Laboratory data

| formula | volume of the unit cell, measured |
|---|---|
| Sr4In2N (tetragonal, I41/amd, 28 atoms per cell) | 842.1 Å³, or 30.08 Å³ per atom |
| ZnTe (cubic, F-43m, Z = 4, 300 K) | 227.4 Å³, or 28.42 Å³ per atom |